According to HSE06, MgZn3(NH2)4F4 in P1 has a magnetic moment of 0.00 μB per formula unit. At the PBE level, ScIrAl2 in Fm-3m shows a total magnetic moment of 0.00 μB per formula unit. At the r2SCAN level, MoIrPd2 in P2/m shows a total magnetic moment per formula unit of 0.00 μB. At the r2SCAN level, AgAl11O17 in P63/mmc shows a magnetic moment of 0.00 μB per formula unit. At the r2SCAN+rVV10 level, Rb2NaGdCl6 in I4/m (remark: the magnetic order is undecided) shows a total magnetic moment of 7.0 μB/formula unit. According to r2SCAN, NiW4S8 in R3m has a net magnetic moment per formula unit of 0.00 μB. According to r2SCAN+rVV10, CrAsTe3 in R-3m (remark: the magnetic order is undecided) has a total spin moment per formula unit of 0.00 μB. According to r2SCAN, Mn4PtPd2Ni3 in P4mm (remark: another spin order may be lower) has a net magnetic moment of 19.22 μB/formula unit. According to PBEsol, Cd2HgMnS4 in R3m (remark: not the ground state) has a net moment per formula unit of 4.99 μB. According to PBEsol, LiTmS2 in R-3m (remark: other calculations of this phase find no net moment) has a magnetic moment of 1.94 μB per formula unit. At the r2SCANh level, In15IrSe16S8 in Cm shows a magnetic moment of 0.00 μB/formula unit. At the r2SCAN+rVV10 level, AlSi5B23 in Cm shows a net magnetic moment of 0.00 μB per formula unit. At the r2SCAN+rVV10 level, Sc4Sb3Te in Pm-3m shows a total spin moment of 0.00 μB per formula unit. According to r2SCAN+rVV10, MnNb7Se14 in P-6 has a net magnetic moment per formula unit of 0.00 μB. According to r2SCAN, VWC in P21212 has a total magnetic moment of 0.00 μB per formula unit. At the AM05 level, TiCo6Ge3Si3 in P3m1 shows a net magnetic moment of 0.00 μB per formula unit. At the r2SCAN+rVV10 level, BaPo in Fm-3m shows a total magnetic moment per formula unit of 0.00 μB. According to r2SCAN, Ba2PaTiO6 in Fm-3m has a net magnetic moment of 0.00 μB per formula unit. According to r2SCAN, Gd2MoO5 in P63/mmc has a magnetic moment of 0.00 μB/formula unit. According to r2SCANh, Zr4Mo7TeO32 in P1 has a magnetic moment of 0.00 μB/formula unit. At the HSE06 level, RuCoNi3Ag3 in P1 (remark: another spin order may be lower) shows a total spin moment per formula unit of 6.54 μB. According to LDA, Fe7Co2 in P-3m1 has a magnetic moment of 19.60 μB per formula unit. According to r2SCAN, SrPd2P2 in I4/mmm has a net moment of 0.00 μB/formula unit. According to r2SCAN, CaMnSn in P4/nmm has a total magnetic moment per formula unit of 0.00 μB. According to r2SCAN, HfMnRh6 in P4/mmm has a total spin moment per formula unit of 0.00 μB. At the HSE06 level, NaBC5 in P-6m2 shows a total magnetic moment of 0.00 μB per formula unit. According to PBEsol0, TaTiV2O8 in Cm (remark: another spin order may be lower) has a net moment per formula unit of 3.0 μB. At the r2SCAN level, BaMg2V2O8 in I41/acd shows a magnetic moment of 0.00 μB/formula unit. At the r2SCANh level, Hf3MoN6 in Ia-3 shows a net magnetic moment per formula unit of 0.00 μB. According to r2SCAN+U, K3NaNi2O8 in P-3m1 has a net moment of 0.00 μB per formula unit. At the LDA level, CoPdNi4 in Cmmm (remark: another spin order may be lower) shows a magnetic moment of 4.64 μB per formula unit. According to PBEsol+U, CoVO3 in Cmcm has a magnetic moment per formula unit of 4.00 μB.